Simulation summary

Calculations on In5Ga2AlN8 (P3m1) with PBEsol yield an atomic volume of 13.8 Å³ per atom.
Calculations on CaMnAlO4 (Pnma) with r2SCAN+U yield a largest local moment of 3.34 Bohr magnetons, a magnetization of 0.00 T and a FM stabilisation energy against the most favourable competing order of -38 meV per magnetic atom.
Calculations on HfNbCu2Sn4 (P4mm) with r²SCAN yield an ε$_{1}$ at 633 nm of 5.8 and an imaginary part of the dielectric constant at a wavelength of 633 nm of 28.
With HSE06, we obtain for ordered Rb$_{0.25}$Na$_{0.75}$BeCl$_{3}$ (R32, #155) a computed minimum direct band gap of 6.92 eV and a computed E$_{g}$^SOC of 6.92 eV.
Calculations on BiAsSeTe2 (R-3m) with SCAN+rVV10 yield an E$_{f}$ of -0.11 eV atom⁻¹.
Calculations on MgHg$_{2}$Te$_{3}$ (Imm2, #44) (under 2 GPa pressure) with PET-OMat-S (machine-learned potential) yield an atomic volume of 34.2 Å³ per atom.
Calculations on a W$_{0.5}$Mo$_{0.5}$Se$_{2}$/MoSSe heterobilayer with HSE06 with r2SCAN's spin-orbit shift yield a computed bandgap of MoSSe of 1.94 eV and a computed bandgap of W0.5Mo0.5Se2 of 1.76 eV.
Calculations on DyBi$_{2}$O$_{4}$Cl (P4/mmm, #123) (at 300 kelvin) with r²SCAN yield a κ$_{L}$ ∥ a (within one 100 nm grain) of 7.0 W/m·K, a b-axis lattice thermal conductivity of a single 100 nm grain of 7.0 W/m·K and a lattice contribution to the thermal conductivity along c within one grain of size 100 nm of 0.86 W/m·K.